DFT results

crystal, symmetry, method, result
orthorhombic LaOs2B2, No. 70, r2SCAN, d_NN(Os–B) 2.11 Å; d_NN(La–B) 2.93 Å
Ti2Ni4Zn3, C2/m, r2SCAN, d_NN(Zn–Zn) 2.46 Å; d_NN(Ti–Ni) 2.52 Å; d_NN(Ni–Zn) 2.53 Å